DFT results

Crystal	Symmetry	Functional	E<sub>coh</sub>/V (DMC) [eV/Å³]
MgBeTe<sub>2</sub>	Pna2<sub>1</sub>, no. 33	derived from r²SCAN and from diffusion Monte Carlo on cohesion (with LDA's fixed nodes)	0.115